Calculated properties

BiAlCdTe [R3m]
functional: r2SCAN+rVV10
remark: without LO-TO splitting
top optical phonon: 301 cm-1

Nb$_{9}$O$_{25}$P [I$\bar{4}$], substitutional W impurity at the Nb site, site 2a at 0 0 0
functional: r2SCAN with HSE06 band edges
remark: By its imaginary polar vibration the perfect crystal would distort at 0 K, and these numbers are for the undistorted form
unpaired electrons (charge +1): 0.00
unpaired electrons (charge 0): 1

CoFeRe [P3m1]
functional: PET-OMat-S (machine-learned potential)
lowest optical phonon at the zone centre (negative if imaginary): 89.28 cm⁻¹

Hf$_{2}$Ge [I4/mcm]
functional: OFR2
density of states within about 0.2 eV of the Fermi level: 0.362 states/eV per atom

C$_{8}$H$_{16}$Au$_{2}$N$_{8}$Zn [C2/m]
functional: r2SCAN+rVV10
vibrational free energy (50 K): 206 meV/atom
vibrational free energy (100 K): 204 meV/atom
vibrational free energy (200 K): 195 meV/atom
vibrational free energy (298 K): 183 meV/atom
vibrational free energy (600 K): 122 meV/atom
vibrational free energy (1000 K): 3 meV/atom

AlCuTeO$_{6}$ [P4$_{2}$nm]
functional: DFT-r2SCAN
computed least direct gap slope with log volume: -4.29 eV
log moment slope with log volume: -0.10
hydrostatic bulk modulus: 208 GPa

Pd$_{4}$Zr$_{3}$ [R$\bar{3}$]
functional: DFT-r2SCAN
bulk modulus: 156 GPa

Zr3Rh3Al2Ga [Amm2]
functional: PBEsol+DMFT
largest lasting moment of a d shell in the paramagnet: 0.026 μB
largest instantaneous moment of a d shell: 1.222 μB
mass enhancement of the quasiparticles: 1.028

PuPtAcO$_{6}$ [P$\bar{3}$1c]
functional: DFT-r2SCAN
nearest neighbours (Pt–O): 2.02 Å
nearest neighbours (Pu–O): 2.15 Å
nearest neighbours (Ac–O): 2.52 Å

La$_{3}$SiN [Pm$\bar{3}$m], (100) surface plane
functional: DFT-r2SCAN
surface energy: 0.8 J/m2

NiRh$_{2}$HgC [P4/mmm]
functional: rev-vdW-DF2
density of states within about 0.2 eV of the Fermi level: 0.328 states/eV per atom

Au(111) contact to WSSe monolayer (Se side down)
functional: r2SCAN+rVV10
unrelaxed work of separation: 0.603 J/m²
spacing: 2.97 Å
work function of the contact: 5.25 eV
change of vacuum level on adding the sheet: -0.131 eV